orthorhombic BiTlF4 (Immm) | r2SCAN+rVV10 | unit cell volume (24 atoms) 379.4 Å³
monoclinic Mo4W3Ta4 (C2/m) | EAM (force field) | unit cell volume 362.8 Å³ | number of formula units Z 2
tetragonal BiMgBaF (P4/nmm) | r2SCAN+rVV10 | unit cell volume (8 atoms) 211.2 Å³
tetragonal Zn4La5Ge (P4/mmm) | r2SCAN meta-GGA | unit cell volume 266.3 Å³ | number of atoms in the cell 10
Ga2SbS4 (I4/m) | GAM | unit cell volume (14 atoms) 379.4 Å³
orthorhombic Pr2SiO4Te (Pbcm) | r2SCAN meta-GGA | unit cell volume (32 atoms) 525.1 Å³
CuAu-ordered Ga2SbAs (P-4m2) | r2SCAN meta-GGA | unit cell volume 103.0 Å³ | number of formula units Z 1
orthorhombic Sn (Cmcm) | GFN1-xTB (tight binding) | unit cell volume 892.6 Å³ | number of atoms in the cell 24